DFT results

PdIrSb4 (P2_1/c, #14), iridium-193 Mössbauer spectra by DFT-r2SCAN → chemical isomer shift of Ir relative to iridium metal -0.28 mm/s